Computed values

Hf2TiIr3 (space group Immm) by r2SCAN meta-GGA => C_abs/V of a small sphere in water (400–700 nm) 9.4 μm²/μm³, C_abs/V of a small sphere in water (700–1350 nm) 4.3 μm²/μm³